First-principles data

With r²SCAN, we obtain for Ni50W22B28 glass (at.%) (remark: a learned potential made the glass; this method failed its lab check) a total thermal conductivity at 300 K of 5.03 W/(m K), an electronic thermal conductivity at 300 K of 4.41 W/(m K) and a vibrational thermal conductivity at 300 K of 0.62 W/(m K).